DFT results

ZnTeO₃ (zinc tellurite) (Pbca, orthorhombic) by r²SCAN -> αh 4.66, binding energy of the hole polaron 224 meV, average LO phonon energy 45 meV